2H-molybdenum sulfide selenide, at 300 K; r2SCAN+rVV10; cubic forces at classical thermal displacements percent of harmonic: 12; four phonon percent of heat carrying phonons scattering: 2; tunnelling percent of conductivity: 0.00
cubic SiC2N4 (space group Pn-3m); HSE06; median energy of the optical transitions: 7.928 eV
cubic NbNi4Ru (space group F-43m); r2SCAN; net moment: 0.36 μB per atom
PtPd2Cd (space group Cmmm); HSE12s; volume: 15.9 Å³ per atom
orthorhombic Li4PoO4 (space group Cmcm); r2SCAN; theoretical least direct gap: 2.48 eV; theoretical band gap with spin-orbit coupling: 2.15 eV
Ga in place of In at the interface of TiN(001) on InP(001), 1.43×10¹⁴ per cm²; r2SCAN (remark: an idealized interface; this method failed its lab check on Si and Ge); segregation energy (from the interior of InP): -0.20 eV
Ag2MnP2S6 (space group C2/c); r2SCAN+rVV10; highest phonon frequency: 582 cm-1; highest longitudinal phonon frequency at gamma: 577 cm-1; mean phonon frequency: 238 cm-1; Debye temperature of the mean phonon frequency: 457 K; widest phonon gap: 98 cm-1; zero point energy: 44.3 meV/atom
hexagonal LiICl2 (space group P63/mmc), at 1 GPa; PBEsol; volume: 25.2 Å³ per atom
monoclinic Rb2Sn2S5 (space group C2/c); r2SCAN+rVV10; band centre from the valence band top (filled shells, S 3p): -1.63 eV
hexagonal NaSrP (space group P-62m), holes; r2SCAN with spin–orbit coupling; Seebeck coefficient at 300 K (doping 1e+18 per cm³): 446 μV/K; Seebeck coefficient at 300 K (doping 1e+19 per cm³): 253 μV/K; Seebeck coefficient at 300 K (doping 1e+20 per cm³): 96 μV/K; Seebeck coefficient at 300 K (doping 1e+21 per cm³): 83 μV/K
triclinic Ti4Ta2Nb2W (space group P-1); r2SCAN; electrons per atom (filled shells, W 5d): 5.2; band centre from the Fermi level (filled shells, W 5d): -1.83 eV
MgSn5O6 (space group P4mm); rev-vdW-DF2; hole mass (harmonic mean over directions): 1.325 m_e
monoclinic Ba2Cu3F10 (space group C2/m); r2SCAN; gap slope with pressure: 23.4 meV/GPa; theoretical gap slope with log volume: -1.57 eV; theoretical least direct gap slope with log volume: -1.52 eV; log moment slope with log volume: 0.02; hydrostatic bulk modulus: 67.2 GPa
Cu2HfSe3 (space group C2/m), interstitial H; r2SCAN with HSE06 band edges; zero phonon line (electron capture at charge 0): 0.64 eV; relaxation energy (electron capture at charge 0): 0.64 eV
baddeleyite-type hafnium oxide, substitutional N impurity at the O site adjacent to a substitutional F impurity at the O site; HSE06; metastable transition level above valence band (+5/+4): 1.27 eV; metastable transition level below conduction band (+5/+4): 4.42 eV; metastable transition level above valence band (+4/+3): 0.84 eV; metastable transition level below conduction band (+4/+3): 4.85 eV; metastable transition level above valence band (+3/+2): 1.53 eV; metastable transition level below conduction band (+3/+2): 4.16 eV
hexagonal La2PdAuGe2 (space group P-6m2); r2SCAN; wavelength (dip in reflectance): 540 nm; reflectance (dip in reflectance): 30 %
monoclinic KCuCoBr5 (space group C2/c); HSE06; sizes of the largest moments within atomic spheres (Co): 2.60 μB; sizes of the largest moments within atomic spheres (Cu): 0.55 μB
monoclinic Ge2SeS (space group P21/m); r2SCAN+rVV10; highest mode slope: 0.9 cm-1/GPa; highest mode Gruneisen parameter: 0.08; least Gruneisen parameter of modes from 50 cm-1: -0.3; bulk modulus: 26 GPa
(131) monoclinic Pb2AcIClF5 surface (space group C2); r2SCAN+rVV10; surface energy: 0.54 J/m²
monoclinic C5H4OS3 (space group P21/c); r2SCAN+rVV10; distance to the next valence band: 0.00 eV
monoclinic W2SeS3 (space group Pm), neutral Se vacancy, Se-rich; r2SCAN+rVV10; defect formation energy: 2.78 eV
orthorhombic LaYNi2 (space group Amm2); r2SCAN; plasma frequency: 3.98 eV; rms Fermi velocity: 4.29 ×10⁵ m/s; resistivity times mean free path: 13.9 ×10⁻¹⁶ Ω m²; lowest plasma frequency: 3.08 eV; highest plasma frequency: 4.51 eV; resistivity times mean free path along best axis: 11.2 ×10⁻¹⁶ Ω m²
AuSbF6 (space group R-3); PBE0; volume: 19.4 Å³ per atom
As2P (space group C2/m); r2SCAN+rVV10; elastic constant (C44): 30.7 GPa; elastic constant (C55): 8.8 GPa; elastic constant (C66): 13.3 GPa; elastic constant (C15): -0.9 GPa; elastic constant (C25): 9.5 GPa; elastic constant (C35): 10.1 GPa